* CsAuHg in Cmcm: mBJ calculated TB-mBJ direct–fundamental bandgap difference ΔEg 0.74 eV
* empressite (AgTe): mBJ calculated TB-mBJ direct–fundamental bandgap difference ΔEg 0.02 eV
* CeCd2O2F4 in P-3m1: mBJ calculated TB-mBJ direct–fundamental bandgap difference ΔEg 0.07 eV
* B20 OsSi: mBJ calculated TB-mBJ direct–fundamental bandgap difference ΔEg 0.06 eV
* HfAuAl in F-43m: mBJ calculated TB-mBJ direct–fundamental bandgap difference ΔEg 0.16 eV